DFT results

CuNi in P-3m1, No. 164 by r²SCAN → average Bader volume of Ni 10.9 Å3, average Bader volume of Cu 11.1 Å3
Hf4C2AsTe in P-6m2 by r²SCAN → average Bader volume of Hf 12.9 Å3, average Bader volume of C 15.2 Å3, average Bader volume of As 23.4 Å3, average Bader volume of Te 27.6 Å3
V3Pd13 in Amm2 by r²SCAN → average Bader volume of V 10.2 Å3, average Bader volume of Pd 15.7 Å3
MgScLaGe2 in I-4m2, No. 119 by r²SCAN → average Bader volume of La 24.9 Å3, average Bader volume of Sc 13.2 Å3, average Bader volume of Mg 7.0 Å3, average Bader volume of Ge 34.6 Å3
Ni2YLaB2N2 in P4mm, No. 99 by r²SCAN → average Bader volume of La 17.6 Å3, average Bader volume of Y 13.6 Å3, average Bader volume of Ni 12.2 Å3, average Bader volume of B 6.8 Å3, average Bader volume of N 14.3 Å3
TaAg3Ca2O6 in C2/m, No. 12 by r²SCAN → average Bader volume of Ag 22.3 Å3, average Bader volume of Ca 11.7 Å3, average Bader volume of Ta 9.1 Å3, average Bader volume of O 14.0 Å3
C9H16CuN2O7 in P-1 by r2SCAN+rVV10 → average Bader volume of N 13.0 Å3, average Bader volume of H 4.0 Å3, average Bader volume of Cu 10.3 Å3, average Bader volume of C 8.7 Å3, average Bader volume of O 17.0 Å3
UNiNaSe3 in Cmcm, No. 63 by r²SCAN → average Bader volume of Na 10.3 Å3, average Bader volume of Ni 14.1 Å3, average Bader volume of U 20.1 Å3, average Bader volume of Se 32.7 Å3
UTl3Se3 in P2_1/m, No. 11 by r2SCAN+rVV10 → average Bader volume of Tl 35.7 Å3, average Bader volume of U 22.2 Å3, average Bader volume of Se 31.5 Å3
AuPt2PdMg4 in R-3m, No. 166 by r²SCAN → average Bader volume of Mg 5.3 Å3, average Bader volume of Pd 23.6 Å3, average Bader volume of Pt 28.6 Å3, average Bader volume of Au 26.2 Å3
BiPdTe in P213 by r2SCAN+rVV10 → average Bader volume of Bi 26.0 Å3, average Bader volume of Pd 19.8 Å3, average Bader volume of Te 29.0 Å3
CaInSn in P21/c by r²SCAN → average Bader volume of Ca 16.2 Å3, average Bader volume of In 31.1 Å3, average Bader volume of Sn 40.1 Å3
SnCrLaO6 in P-31c, No. 163 by r2SCAN+U → average Bader volume of La 19.3 Å3, average Bader volume of Cr 6.3 Å3, average Bader volume of Sn 9.9 Å3, average Bader volume of O 14.1 Å3
W2CrSe4S2 in Pc, No. 7 by r2SCAN+rVV10 → average Bader volume of Cr 9.4 Å3, average Bader volume of W 14.0 Å3, average Bader volume of Se 23.2 Å3, average Bader volume of S 22.5 Å3
Sn2GaPd4Sr in R-3m, No. 166 by r²SCAN → average Bader volume of Sr 20.2 Å3, average Bader volume of Pd 21.2 Å3, average Bader volume of Ga 12.0 Å3, average Bader volume of Sn 22.4 Å3
Sc2MgS3 in Pnma, No. 62 by r²SCAN → average Bader volume of Mg 5.5 Å3, average Bader volume of Sc 10.9 Å3, average Bader volume of S 26.3 Å3